Simulation summary

r²SCAN+rVV10 gives Na4Ag3Br8 [C2/m] an energy above hull of 31 meV/atom, a cohesive energy of 2.84 eV/atom, a states at Fermi level of 0.43 per eV per atom, an unenhanced Sommerfeld coefficient of 15.2 mJ/(mol K²) and a density of 4.66 g/cm³.
r²SCAN+rVV10 gives La8As3SeS4 [R-3m] an energy above hull of 4 meV/atom, a cohesive energy of 5.86 eV/atom, a states at Fermi level of 0.34 per eV per atom, an unenhanced Sommerfeld coefficient of 13.0 mJ/(mol K²) and a density of 5.90 g/cm³.